Calculated properties

Formula  Symmetry  Theory  Result
Li₆Mn₉Rh₇O₃₂ (lithium manganese rhodium oxide)  R3̄m  r2SCAN+U  unit cell volume (hexagonal axes) 1714 Å³; number of formula units Z 3
PtAs2  Pa-3  r2SCAN  unit cell volume 217.0 Å³; number of formula units Z 4
Fe2OS  R3m  PBE  unit cell volume (hexagonal axes, Z = 3) 140.8 Å³
Li-Zn compound Li₃Zn  Fm3̄m  PBE  unit cell volume (Z = 4) 264.7 Å³
Ta-W compound Ta₅W₂  C2/m  r2SCAN  unit cell volume 243.0 Å³; number of atoms in the cell 14
InRbC₂O₆  R3̄  SevenNet-0 (machine-learned potential)  unit cell volume (hexagonal axes) 447.6 Å³; number of atoms in the cell 30
CrGa₂Sb₂ (chromium gallium antimonide)  Ibam  r2SCAN  unit cell volume (Z = 4) 415.4 Å³
Te2SbAsCl2  Cm  HSE06+D3(BJ)  unit cell volume (Z = 4) 661.6 Å³
Pd-Cu-Zn-In compound Pd₂Cu₃Zn₄In  R3m  r2SCAN  unit cell volume (hexagonal axes) 420.0 Å³; number of formula units Z 3
In-Co compound InCo  Pm3̄m  PET-OMat-S (machine-learned potential)  unit cell volume 30.51 Å³; number of atoms in the cell 2
Ga₂GeTe  I4̄2d  HSE06  unit cell volume (Z = 4) 428.2 Å³; volume per atom 26.76 Å³
PbCdSe₂ (lead cadmium selenide)  P3m1  PBEsol  unit cell volume 134.1 Å³; number of formula units Z 1
Si₂CO₆  C2  PBE+rVV10L  unit cell volume 188.5 Å³; number of formula units Z 2
Ag₂SI₄  I4/m  PBEsol  unit cell volume 453.5 Å³; number of formula units Z 2; volume per atom 32.40 Å³
CaPdGa₂Ge (calcium palladium gallium germanide)  I4mm  MACE-MPA-0 (machine-learned potential)  unit cell volume (10 atoms) 198.1 Å³; volume per atom 19.81 Å³
YPd₂Si₂ (yttrium palladium silicide)  I4/mmm  r2SCAN  unit cell volume (Z = 2) 169.6 Å³